D03-ordered AlFe3 | TPSS | cell volume V: 184.5 Å³ | number of atoms in the cell: 16